First-principles data

formula; space group; theory; remark; result
LaMnN3; C2/m, #12; r²SCAN; -; "main component V_zz of the EFG tensor at La 13.7 ×10²¹ V/m²; asymmetry parameter of the electric field gradient at La 0.08; unsigned quadrupole coupling constant (QCC) of La 68.2 MHz; highest nuclear quadrupole resonance frequency of lanthanum 14.6 MHz; main component V_zz of the EFG tensor at Mn -1.24 ×10²¹ V/m²; asymmetry parameter of the electric field gradient at Mn 0.17"
YBiNi2O6; R3; r2SCAN+U; without LO-TO splitting; maximum zone-center phonon frequency (no LO-TO splitting) 600 cm⁻¹
In5MoZr6; P2/m, #10; r²SCAN; -; "absorption cross section per unit volume of a small sphere in water from 400 to 700 nm 13 μm²/μm³; absorption cross section per unit volume of a small sphere in water from 700 to 1350 nm 4.9 μm²/μm³"
ordered VI0.5Cl2.5; P1, #1; r2SCAN+U+rVV10; -; calculated VBM–CBM gap 1.33 eV